Formula & Symmetry & Case & Method & Remark & Result \\
\hline
NaTaN$_2$ & R-3m & 10 GPa & GGA-PBEsol & without LO-TO splitting & highest zone-center phonon frequency 696 cm⁻¹ \\
RbCoAsF$_6$ & P1 & - & r2SCAN+U & - & volume 17.7 Å³ per atom \\
TiNiPdPt & I-4m2 & - & r²SCAN & - & site moments (Ti) -0.08 μB; site moments (Ni) 0.29 μB; site moments (Pd) 0.05 μB \\
NpSn$_3$ & Pm-3m & - & r²SCAN & - & absorption of a small sphere in water (400 to 700 nm) 13 μm²/μm³; absorption of a small sphere in water (700 to 1350 nm) 3.1 μm²/μm³ \\
Zr$_5$Zn$_4$ & P6$_3$/mcm & - & r²SCAN & - & calculated band gap 0.00 eV \\
TbGa3 & P63/mmc & - & r²SCAN & - & highest mode slope 3.9 cm-1/GPa; highest mode Gruneisen parameter 1.45; least Gruneisen parameter of modes from 50 cm-1 1.3; bulk modulus 78 GPa \\
Sr$_3$Bi$_2$S$_4$Te$_2$ & R-3m & potassium-for-strontium substitution (site 2 of 2), substituted fraction x = 1/9 & HSE06+D3(BJ) & doubtful & net spin moment of the cell 0.500 μB; largest spin moment on one atom 0.163 μB \\
hexagonal ZrRuAs & - & - & r²SCAN & - & mean interband ε2 from 800 to 2500 nm 30 \\